First-principles data

According to r2SCAN meta-GGA, InPt2SrSi [P4/nmm] has a unit-cell volume of 204.6 Å³, a number of formula units Z of 2 and a volume per atom of 20.46 Å³.